First-principles data

Calculations on orthorhombic B4 Os5 Sc2 [Pbam] with r2SCAN yield a mean Bader basin volume (Sc) of 9.0 Å³, a mean Bader basin volume (Os) of 16.4 Å³ and a mean Bader basin volume (B) of 7.4 Å³. Calculations on hexagonal Bi2 Ca3 Pd1 Sn3 [P-62m] with r2SCAN+rVV10 (remark: elastically unstable) yield a density of 6.73 g/cm³. Calculations on hexagonal Co1 Nb4 S8 [P6_3/mmc] with r2SCAN yield an electrons per atom (filled shells, Co 3d) of 7.6, a band centre from the Fermi level (filled shells, Co 3d) of -2.30 eV, an electrons per atom (filled shells, Nb 4d) of 4.1, an electrons per atom (filled shells, S 3p) of 4.4 and a band centre from the Fermi level (filled shells, S 3p) of -3.64 eV. With r2SCAN+rVV10, we obtain for Re2RuZn2P3 [Pnma] a volume of 13.7 Å³ per atom. Calculations on Va_B in hexagonal B1 O9 Tb3 W1 [P6_3] (in the growth limit that most favours this defect) with r2SCAN with HSE06 band edges (remark: further charges may be stable) yield a formation energy with Fermi level at valence band top (charge -3) of 11.02 eV. Calculations on electron carriers in orthorhombic P1 Sb1 Sr2 Zn1 [Cmc2_1] with HSE06 + spin-orbit coupling yield a Seebeck coefficient at 900 K (doping 1e+18 per cm³) of -59 μV/K, a Seebeck coefficient at 900 K (doping 1e+19 per cm³) of -376 μV/K, a Seebeck coefficient at 900 K (doping 1e+20 per cm³) of -204 μV/K and a Seebeck coefficient at 900 K (doping 1e+21 per cm³) of -54 μV/K. With HSE06, we obtain for the (100) facet of orthorhombic ordered In0.6Ga0.2Al0.2Sb [Imm2] (d_slab = 9.0 Å) a mean distance to the nearest neighbour of 2.729 Å, a distance between the film's outermost nuclei of 7.469 Å and a shortest distance between two atoms of 2.645 Å. Calculations on the (11-20) facet of trigonal As1 Be1 Ga1 Te1 [P3m1] with r2SCAN yield a surface ionization energy of 5.26 eV. With r2SCAN+U, we obtain for monoclinic Ag2 Ca1 Co1 F6 [P2_1/c] a bulk over shear modulus of 3.66, a longitudinal sound speed of 4.67 km/s, a transverse sound speed of 2.09 km/s, a mean sound speed of 2.36 km/s, a Debye temperature of 293 K and a minimum lattice thermal conductivity of 0.86 W/(m K). Calculations on tetragonal Ag1 Ga1 In4 Se8 [P-42m] with r2SCAN and r2SCAN+rVV10 yield an electronic permittivity of 7.18, an ionic permittivity of 3.82, a refractive index of 2.68, a birefringence of 0.005, a reflectance below the gap of 0.208 and an electronic polarisability of 62.2 Å³ per formula unit. Calculations on orthorhombic Ga3 Nb1 Sc2 [Cmmm] with r2SCAN yield a bulk modulus of 102 GPa. With r2SCAN, we obtain for Sr2Au2Sn [Immm] a volume of 27.5 Å³ per atom. With r2SCAN, we obtain for orthorhombic Al2 Ga3 Hf1 [Cmmm] an electrons per atom (filled shells, Al 3p) of 1.9 and a band centre from the Fermi level (filled shells, Al 3p) of -4.75 eV. With r2SCAN, we obtain for hexagonal Li1 S8 V1 W3 [P6_3/mmc] a bulk modulus of 53 GPa. With HSE06, we obtain for orthorhombic silver hexaselenohypodiphosphate (Ag2PSe3) [P2_12_12_1] a calculated least direct gap of 1.87 eV and a calculated band gap with spin-orbit coupling of 1.86 eV. Calculations on hexagonal TaS2(0001) on trigonal SrGeTeO6(0001) with r2SCAN+rVV10 yield a shortest distance across of 3.02 Å and an interface dipole of 1.63 eV. With r2SCAN+rVV10, we obtain for rhombohedral Br2 Ce1 [R3m] an effective density of valence states at 300 K of 1.6e+20 per cm³ and a distance to the next valence band of its spin of 0.47 eV. With r2SCAN, we obtain for tetragonal Al4 Ga4 Mg5 [I4/m] an electrons per atom (filled shells, Ga 4s) of 1.4, a band centre from the Fermi level (filled shells, Ga 4s) of -6.21 eV, an electrons per atom (filled shells, Ga 4p) of 3.0, a band centre from the Fermi level (filled shells, Ga 4p) of -2.89 eV, an electrons per atom (filled shells, Al 3p) of 2.2 and a band centre from the Fermi level (filled shells, Al 3p) of -4.38 eV. With the study of a defect in DD-RSH-CAM (with r2SCAN's lattice and size correction), we obtain for Va_S in rhombohedral As2 Pb3 S8 [R-3c] a defect's donor level by DD-RSH-CAM, below the conduction-band bottom of 1.82 eV and a distance of the S vacancy's deepest level from a band edge, by DD-RSH-CAM of 1.01 eV. Calculations on ε-iron oxyhydroxide (temperature: 300 K) with r2SCAN+U yield a lattice thermal conductivity of 13 W/(m K), an isotopically pure lattice thermal conductivity of 13 W/(m K), a lattice thermal conductivity in 100 nm grains of 8.8 W/(m K), a lattice thermal diffusivity of 4.4 mm²/s, an isochoric heat capacity of 3.04 MJ/(m³ K) and a heat capacity weighted anharmonic linewidth percent of frequency of 1.5. Measurements on FeO(OH) (goethite, Pnma) find a thermal conductivity of 2.91 W/(m K) (polycrystal, 298 K). Calculations on tetragonal Ba1 Cu3 Si1 [P4/nmm] with r2SCAN+rVV10 yield a density of states within about 0.2 eV of the Fermi level of 0.523 states/eV per atom. Calculations on an AlTa/a-ZrO2 gate stack with r2SCAN (remark: a learned potential made the glass; this method failed a lab check: effective work function on HfO₂) yield an effective work function of 3.68 eV. With r2SCAN with HSE06 band edges, we obtain for Ca_Na in orthorhombic Cu1 H3 Na2 [Cmce] (on the 8f position with (x, y, z) = (0, 0.15, 0.57)) a unpaired electrons (charge +1) of 0.00, a unpaired electrons (charge 0) of 1 and a unpaired electrons (charge -1) of 0.00. Calculations on the fcc Au(100)/perovskite SrBiO3(010) interface, fit 2 with r2SCAN+rVV10 with HSE06 band edges (remark: this method failed a lab check: a barrier's change between two metals on one substrate) yield an electron barrier of 0.466 eV and a hole barrier of 0.624 eV. Calculations on Li substituting for Cu in Ti2TaCu6 [P6/mmm] (16.7% Li) with HSE06 yield a density of states within about 0.4 eV of the Fermi level of 0.448 states/eV per atom. With r2SCAN+DMFT at 600 K, we obtain for BiV2O6 [P-1] a magnetic ions' share of the states at the poorer edge of the gap by DMFT, taken as 0 if there is no gap or a wide band sets it of 40 %. Calculations on rhombohedral ordered In0.5Ga2.5As2 [R3m] with r2SCAN+rVV10 yield a colour CIELAB (L*) of 67, a colour CIELAB (a*) of -2, a colour CIELAB (b*) of -7 and a colour CIELAB (C*) of 7. Calculations on trigonal Li8 Sb1 [P-3m1] with the Boltzmann equation for a metal (on r2SCAN's electron-phonon coupling, with PBEsol's spin-orbit correction) yield a mean free path of electrons at 300 K in r2SCAN, with any correction for spin-orbit coupling of 9.6 nm, a phonon-limited resistivity at 300 K in r2SCAN, with any correction for spin-orbit coupling of 28.85 μΩ cm, a resistivity at 300 K of a square wire 8 nm wide in r2SCAN, with any correction for spin-orbit coupling of 45.4 μΩ cm, a Drude lifetime of the electrons at 300 K in r2SCAN, with any correction for spin-orbit coupling of 14.8 fs, a ratio of the highest to the lowest resistivity by direction in r2SCAN, with any correction for spin-orbit coupling of 2.49 and a phonon-limited resistivity at 300 K along the best direction in r2SCAN, with any correction for spin-orbit coupling of 23.11 μΩ cm. Calculations on orthorhombic Bi3 Nb1 O7 [C222_1] with HSE06 yield a calculated band gap of 3.04 eV. With r2SCAN, we obtain for the (101) surface of Ca2PtRhO6 [C2/m] (ending in 2 O over O) a calculated gap at face of 0.00 eV. Calculations on ZrFe2P2 [P-3m1] with r2SCAN yield a field gradient Vzz (P) of 1.40 ×10²¹ V/m² and a field gradient's asymmetry (P) of 0.28. With HSE06, we obtain for rhombohedral C2 Cd1 Ni1 O6 [R-3] (biaxial ε∥ = +1%, (0001) plane) a calculated band gap of 5.07 eV.